{"formula": "NbAlN", "sg": "P4/nmm", "xc": "r²SCAN+rVV10", "conventional cell volume (6 atoms) [Å³]": 73.82, "volume per atom [Å³]": 12.30}
{"formula": "SrRu₂GeAs", "sg": "I4mm", "xc": "DFT (r2SCAN)", "conventional cell volume [Å³]": 192.2, "number of atoms in the cell": 10}
{"formula": "SrGa₂Al₂", "sg": "C2/m", "xc": "DFT (PBEsol)", "conventional cell volume (Z = 4) [Å³]": 427.7}
{"formula": "LaNiBiO", "sg": "P4/nmm", "xc": "DFT (r2SCAN)", "conventional cell volume (8 atoms) [Å³]": 161.5}
{"formula": "Ag₂SnF₆", "sg": "P3̄1m", "xc": "SevenNet-0 (machine-learned potential)", "conventional cell volume [Å³]": 146.5, "number of atoms in the cell": 9}
{"formula": "PdPtB", "sg": "Fdd2", "xc": "DFT (PBEsol)", "conventional cell volume (48 atoms) [Å³]": 607.7, "volume per atom [Å³]": 12.66}
{"formula": "W₂Ti₂Se₃Te₅", "sg": "P3m1", "xc": "rev-vdW-DF2", "conventional cell volume [Å³]": 292.9, "number of formula units Z": 1}
{"formula": "Fe2Al", "sg": "P-3m1", "xc": "DFT (r2SCAN)", "conventional cell volume (3 atoms) [Å³]": 36.96}